{"compound": "tetragonal PdNi4La2Ge3", "space_group": "P-4m2, no. 115", "method": "r2SCAN", "electrons per atom (filled shells, Pd 4d)": 9.3, "band centre from the Fermi level (filled shells, Pd 4d) [eV]": -3.22, "electrons per atom (filled shells, Ge 4s)": 1.4, "band centre from the Fermi level (filled shells, Ge 4s) [eV]": -8.97, "electrons per atom (filled shells, Ge 4p)": 3.1, "band centre from the Fermi level (filled shells, Ge 4p) [eV]": -3.19}
{"compound": "orthorhombic Al4IrLa", "space_group": "Pmma, no. 51", "method": "r2SCAN", "electrons per atom (filled shells, Al 3p)": 2.1, "band centre from the Fermi level (filled shells, Al 3p) [eV]": -3.80}
{"compound": "SrZnBr4", "space_group": "I41/a", "method": "r²SCAN+rVV10", "electrons per atom (filled shells, Zn 3d)": 10, "band centre from the valence band top (filled shells, Zn 3d) [eV]": -5.58, "electrons per atom (filled shells, Br 4p)": 5.7, "band centre from the valence band top (filled shells, Br 4p) [eV]": -1.50}
{"compound": "monoclinic CrGdOSe2", "space_group": "C2/m, no. 12", "method": "r2SCAN", "electrons per atom (filled shells, O 2p)": 4.9, "band centre from the Fermi level (filled shells, O 2p) [eV]": -4.86, "electrons per atom (filled shells, Se 4p)": 4.6, "band centre from the Fermi level (filled shells, Se 4p) [eV]": -3.53}